Ga5Al3N7P (P3m1) was studied in HISS+SOC (remark: doubtful: the k-points may have missed a band edge, or a crossing of bands), where its calculated minimum direct energy gap equals 0.175 eV.
Within EV93, AlB3P4 (Cm) (biaxial ε_∥ = +1.6%, (010) plane) is found to have a calculated minimum direct energy gap of 1.000 eV.